DFT results

| Formula | Space group | System | Theory | Remark | Peak thermoelectric power factor per relaxation time at 300 K [×10¹⁰ W/(m K² s)] | Peak thermoelectric power factor per relaxation time at 600 K [×10¹⁰ W/(m K² s)] | Peak thermoelectric power factor per relaxation time at 900 K [×10¹⁰ W/(m K² s)] |
|---|---|---|---|---|---|---|---|
| LiGaCl4 | P21/c | holes | HSE06 with spin–orbit coupling | The holes are so heavy that they may hop rather than move in bands, which the calculation assumes | 7.8 | 11 | 10 |